Simulation summary

## MgF2 (I4_1/amd, no. 141)
r²SCAN+D3 results
conventional cell volume (Z = 4): 142.0 Å³
volume per atom: 11.83 Å³